PtFe4 (I4/m) was studied in r2SCAN meta-GGA, where its shear modulus μ equals 85 GPa and its Young modulus equals 224 GPa. YB4 (P4/mbm) was studied in RPBE, where its lattice parameter along the a axis equals 7.148 Å and its cell length c equals 4.049 Å. When YB4 (P4/mbm) is measured, a = 7.086, c = 4.012 Å (tetragonal). ZnGeO3 (R32) was studied in rigid-ion Morse (force field), where its isotropic shear modulus μ (Hill approximation) equals 95.07 GPa, its Young's modulus (Voigt–Reuss–Hill average) equals 245.9 GPa, its elastic constant C11 equals 330.8 GPa, its elastic constant C12 equals 143.0 GPa, its elastic constant C13 equals 107.2 GPa and its elastic constant C33 equals 412.9 GPa. NiCu2SiO4 (P2/m) was studied in vdW-DF-cx (remark: doubtful: it includes the strain energy of another functional's geometry), where its E_f equals -1.42 eV atom⁻¹. Al3As2Sb (P31m) was studied in SOGGA11, where its hole effective mass mh* harmonically averaged over directions equals 0.270 mₑ. Ag2GeTe3 (Cmc21) was studied in r2SCAN meta-GGA (remark: doubtful: the gap is so narrow that the bands may be inverted), where its conduction-band effective mass equals 0.06 mₑ. Tl4GeSiSe6 (P1) was studied in r2SCAN+rVV10 shifted to the HSE06 gap, where its calculated absorption threshold measured from the band-gap energy equals 0.34 eV, its direct optical absorption onset E_onset at 10 μm⁻¹ equals 2.39 eV, its direct absorption coefficient at 589 nm equals 1.0 per μm and its ideal solar conversion efficiency of a 0.5 micron thick PV cell without phonon-assisted absorption equals 18.2 %. Zn substituting for Hg in HgO (P3221) (1 in 12) was studied in HSE06+D3, where its cell length c equals 8.763 Å, its doped-site bond distance d_avg, averaged over the 2 nearest neighbours equals 1.915 Å and its relative variation of the volume per atom equals -3.433 %.